Computed values

Within r2SCAN+U, NaNi2O4 (Pc) is found to have a unit cell volume (28 atoms) of 307.4 Å³ and a volume per atom of 10.98 Å³.